DFT results

According to r²SCAN+U+rVV10, CoSn2F6·6H2O (P-1) has a net spin moment of 0.11 μB/atom.
According to vdW-DF2, the (10-10) surface of KFeMo2O8 (P-3m1) (4.9 Å film) has a net spin moment of 0.25 μB/atom.
According to r²SCAN, Sr3VSb3 (Cmme) has a net spin moment of 0.00 μB/atom.
According to r²SCAN+rVV10, PdIn (P63/mmc) has a net spin moment of 0.00 μB/atom.
At the r²SCAN+rVV10 level, BeZn15 (P-6m2) shows a net spin moment of 0.00 μB/atom.
At the GGA-PBEsol level, the (001) surface of NaPrO2 (I41/amd) (5.4 Å film) shows a net spin moment of 0.50 μB/atom.
According to r²SCAN+rVV10, S (R-3) has a net spin moment of 0.00 μB/atom.
According to WC, CsErS2 (R-3m) has a net spin moment of 0.75 μB/atom.
At the vdW-DF-cx level, SbTe (P-3m1) shows a net spin moment of 0.00 μB/atom.
According to r²SCAN, Ag3(PO4)2 (P2_1/c) has a net spin moment of 0.00 μB/atom.
According to r²SCAN, YZr2Ag (P4mm) has a net spin moment of 0.15 μB/atom.
At the r²SCAN+U+rVV10 level, CuNiCr2O8 (P-1) shows a net spin moment of 0.00 μB/atom.